{"formula": "beryllium telluride (BeTe)", "sg": "P6₃mc", "xc": "G0W0@r2SCAN (with r2SCAN's spin-orbit coupling added)", "smallest direct bandgap in single-shot GW (G₀W₀) with spin–orbit effects [eV]": 3.94, "calculated Eg,dir − Eg (G0W0+SOC) [eV]": 0.78}
{"formula": "Si₂(CN₂)N₂", "sg": "Aea2", "xc": "G0W0@r2SCAN", "smallest direct bandgap in single-shot GW (G₀W₀) with spin–orbit effects [eV]": 7.24, "calculated Eg,dir − Eg (G0W0+SOC) [eV]": 0.03}
{"formula": "ZnBeTe2", "sg": "P-4m2", "xc": "G0W0@r2SCAN (with r2SCAN's spin-orbit coupling added)", "smallest direct bandgap in single-shot GW (G₀W₀) with spin–orbit effects [eV]": 2.98, "calculated Eg,dir − Eg (G0W0+SOC) [eV]": 0.26}
{"formula": "BaBS3", "sg": "P1", "xc": "G0W0@r2SCAN (with r2SCAN's spin-orbit coupling added)", "smallest direct bandgap in single-shot GW (G₀W₀) with spin–orbit effects [eV]": 3.21, "calculated Eg,dir − Eg (G0W0+SOC) [eV]": 0.02}
{"formula": "Tl₂BaSnTe₄", "sg": "I4̄2m", "xc": "G0W0@r2SCAN (with r2SCAN's spin-orbit coupling added)", "smallest direct bandgap in single-shot GW (G₀W₀) with spin–orbit effects [eV]": 1.25, "calculated Eg,dir − Eg (G0W0+SOC) [eV]": 0.21}